Simulation summary

According to DFT (r2SCAN), Ti$_3$Rh (space group Pm-3n, #223) has a states at the Fermi level per eV per atom of its element (Ti 3d) of 0.98 and a states at the Fermi level per eV per atom of its element (Rh 4d) of 0.30.